Simulation summary

Compound, Space group, Functional, Result
monoclinic magnesium cadmium telluride (Mg2CdTe3), Cc, r²SCAN, unit cell volume 820.6 Å³; number of formula units Z 4; volume per atom 34.19 Å³
orthorhombic FeOCl, Pmmn, r2SCAN+rVV10, cell volume 96.90 Å³; number of formula units Z 2